formula & symmetry & theory & result \\
\hline
K4Fe2O5 & P21/c & r2SCAN+U & CV at 50 K 55 J/(mol K); CV at 100 K 129 J/(mol K); CV at 200 K 202 J/(mol K); CV at 298 K 233 J/(mol K); CV at 600 K 262 J/(mol K); CV at 1000 K 270 J/(mol K) \\
GaSn4Te5 & Immm, #71 & r2SCAN+rVV10 & hull distance 55 meV per atom; cohesive energy Ec 3.20 eV per atom; DOS(EF) 0.34 per eV per atom; Sommerfeld parameter γ from the bare DOS at EF 8.1 mJ/(mol K²); D_calc 6.49 g cm⁻³; formation energy with SOC -0.245 eV per atom \\
Mn3FeV2Al2 & Fmmm, #69 & PBEsol+DMFT & electronic heat capacity coefficient 42.104 mJ/(mol K²) \\
Ca2PdNiZn & Imm2, #44 & PBEsol+DMFT & electronic heat capacity coefficient 6.320 mJ/(mol K²) \\
CaCuGa2Al & I-4m2, #119 & r2SCAN & hull distance 43 meV per atom; cohesive energy Ec 3.46 eV per atom; DOS(EF) 0.36 per eV per atom; Sommerfeld parameter γ from the bare DOS at EF 4.25 mJ/(mol K²); D_calc 4.90 g cm⁻³ \\
CuMg2InS4 & I-42m, #121 & r2SCAN & CV at 50 K 48.0 J/(mol K); CV at 100 K 100.0 J/(mol K); CV at 200 K 158.4 J/(mol K); CV at 298 K 178.4 J/(mol K); CV at 600 K 193.6 J/(mol K); CV at 1000 K 197.6 J/(mol K) \\
Y3Cu4Ag2 & C2/m, #12 & r2SCAN & hull distance 46 meV per atom; cohesive energy Ec 3.96 eV per atom; DOS(EF) 0.59 per eV per atom; Sommerfeld parameter γ from the bare DOS at EF 12.42 mJ/(mol K²); D_calc 7.00 g cm⁻³ \\
Ba9Ge3N2 & P-3m1, #164 & r2SCAN & hull distance 56 meV per atom; cohesive energy Ec 3.41 eV per atom; DOS(EF) 0.18 per eV per atom; Sommerfeld parameter γ from the bare DOS at EF 5.9 mJ/(mol K²); D_calc 5.17 g cm⁻³ \\